Calculated properties

crystal  symmetry  case  functional  remark  result
Be4Te3Se  #115  -  r2SCAN  -  Fröhlich α (electrons) 0.283; electron polaron binding energy 17 meV; electron-polaron mass m_pol 0.40 m_0; Frohlich coupling strength for holes 0.299; hole polaron binding energy 18 meV; hole polaron effective mass 0.42 m_0
Li3V4B10F2  #166  -  PBEsol  -  magnetic moment per atom 0.00 μB per atom
LaZnAl3  #107  -  r2SCAN  metallic, and in good metals electrons carry most of the heat  Pugh's ratio B/G 1.48; P-wave velocity VP 5.61 km/s; transverse sound velocity 3.34 km/s; average speed of sound 3.70 km/s; Debye characteristic temperature 404 K; lower limit of lattice thermal conductivity 0.92 W m-1 K-1
SiC  P63mc  P on Si's site, site 2b at 1/3 2/3 0.44, in the growth that favours it most  r²SCAN with HSE06 band edges  further charges may be stable  defect formation energy at the valence band maximum (q = +1) -1.37 eV; defect formation energy at the valence band maximum (q = 0) 1.44 eV
Zr4Ta4Al3Ga  Amm2  -  PET-OMAD-S (machine-learned potential)  -  G_VRH 44.42 GPa; VRH-averaged elastic modulus E 119.5 GPa; isotropic Poisson ratio (VRH) 0.345; polycrystalline longitudinal elastic wave velocity vl 4.554 km/s; shear sound speed (polycrystalline) 2.217 km/s; θD^el 278.0 K
Rh7Sn3  #12  under uniaxial strain of +1.5% in the [010] direction  MACE-MPA-0 (machine-learned potential)  -  energy relative to the unstrained structure 1.439 meV per atom; σ (uniaxial, tension positive) 1.940 GPa
UMn4P2  #136  V_{U}^0, supercell of 28 atoms  PBEsol  doubtful  DOS within ~0.4 eV of EF 1.281 states/eV per atom; spin polarization near the Fermi level -4.54 %; total magnetization of the cell 0.838 μ_B; maximum site-projected spin moment 1.117 μ_B
Ba(AsF6)2 (barium hexafluoroarsenate)  #2  -  r²SCAN+rVV10  -  Pugh's ratio B/G 1.63; P-wave velocity VP 3.23 km/s; transverse sound velocity 1.88 km/s; average speed of sound 2.09 km/s; Debye characteristic temperature 264 K; lower limit of lattice thermal conductivity 0.70 W m-1 K-1
Sr2Ca2Bi2Se  #139  -  PBEsol  -  median of the optical transition energies 2.483 eV; direction-averaged hole mass mh (harmonic mean) 0.132 m_0
Sc2MgCo9  #166  -  r2SCAN  -  local magnetic moment on Sc -0.41 μ_B; local magnetic moment on Mg -0.07 μ_B
Tl2ScPuSe4  #10  -  r²SCAN+rVV10  -  enthalpy of formation -1.41 eV atom⁻¹
Rb3AgMg2Cl8  #164  -  r²SCAN+rVV10  -  conduction-band density-of-states effective mass 0.45 m_0; effective conduction band density of states (300 K) 7.7e+18 cm⁻³; splitting between the lowest and second-lowest conduction bands 1.57 eV; effective mass of a hole (m*h) 8.1 m_0; mdh* 20 m_0; effective density of states in the valence band at 300 K 2.3e+21 cm⁻³